Computed values

Calculations on TaVGe (space group I4/mmm) with r2SCAN+rVV10 yield a cell volume of 180.9 Å³ and a number of atoms in the cell of 12. Calculations on N3S3F3 (space group R-3) with r2SCAN+rVV10 yield a cell volume (hexagonal axes, Z = 6) of 804.1 Å³ and a volume per atom of 14.89 Å³. Calculations on GaS2 (space group P-1) with BEEF-vdW yield a cell volume (6 atoms) of 153.8 Å³. With rev-vdW-DF2, we obtain for La2YLuPSbBi2 (space group Pm) a cell volume of 247.8 Å³ and a number of atoms in the cell of 8.